{"formula": "Sr2MnPd3Sn4", "sg": "P-4m2", "xc": "r2SCAN", "electrons per atom (filled shells, Mn 3d)": 5.5, "band centre from the Fermi level (filled shells, Mn 3d) [eV]": -3.28, "electrons per atom (filled shells, Pd 4d)": 9.4, "band centre from the Fermi level (filled shells, Pd 4d) [eV]": -3.20, "electrons per atom (filled shells, Sn 5s)": 1.5, "band centre from the Fermi level (filled shells, Sn 5s) [eV]": -7.44}